Simulation summary

InGaSe3 (P63/mmc) was studied in DFT-PBE, where its unit cell volume (10 atoms) equals 258.9 Å³ and its volume per atom equals 25.89 Å³.
Within DFT-r2SCAN, BiGd (Fm-3m) is found to have a unit cell volume (Z = 4) of 259.9 Å³ and a volume per atom of 32.49 Å³.
Within r2SCAN+rVV10, In2SiS2Se (P-1) is found to have a unit cell volume of 309.8 Å³ and a number of formula units Z of 2.
BaSrMo2O6 (P4/mmm) was studied in DFT-r2SCAN, where its unit cell volume (10 atoms) equals 129.8 Å³.
Within r2SCAN+rVV10, SnCd7Cs2Se10 (C2/c) is found to have a volume of the conventional unit cell (Z = 8) of 5011 Å³.
Within DFT-r2SCAN, Sr3As2O8 (R-3m) is found to have a unit cell volume (hexagonal axes, 39 atoms) of 542.5 Å³.
MgCaSrPSb (Cmc21) was studied in DFT-HSE06, where its unit cell volume (20 atoms) equals 572.5 Å³.
Within DFT-PBE, GeSc2Se2Te2 (I-4m2) is found to have a unit cell volume (14 atoms) of 376.0 Å³.
Within DFT-PBE, Al3Co14Tb2 (R-3m) is found to have a unit cell volume (hexagonal axes) of 741.0 Å³, a number of formula units Z of 3 and a volume per atom of 13.00 Å³.
Within DFT-r2SCAN, Zn3BeS4 (P3m1) is found to have a cell volume V (Z = 1) of 146.5 Å³.
Within DFT (LDA), Ru4CeSb12 (Im-3) is found to have a unit cell volume of 775.9 Å³ and a number of formula units Z of 2.
Within r2SCAN+rVV10, NpNaRb2S4 (P2/m) is found to have a unit-cell volume of 217.4 Å³, a number of atoms in the cell of 8 and a volume per atom of 27.17 Å³.
Within DFT-r2SCAN, AlH3 (R-3c) is found to have a unit cell volume (hexagonal axes, 24 atoms) of 198.5 Å³.
Ge2AsPSe2 (P-1) was studied in r2SCAN+D3(BJ), where its volume of the unit cell equals 290.9 Å³ and its number of formula units Z equals 2.
Within r2SCAN+rVV10, Bi7Pd12Ba2 (P-3) is found to have a conventional cell volume of 458.2 Å³ and a number of formula units Z of 1.
Mo4FeNiB4 (C2/m) was studied in revPBE, where its conventional cell volume equals 209.1 Å³ and its number of formula units Z equals 2.